Simulation summary

compound; space group; method; result
intermetallic Mg₄MnRh; P6₂22, No. 180; DFT (PBE); "unit-cell volume 346.1 Å³; number of atoms in the cell 18; volume per atom 19.23 Å³"
C₂₄H₈; Cmc2₁, No. 36; r2SCAN+rVV10; unit-cell volume (128 atoms) 1582 Å³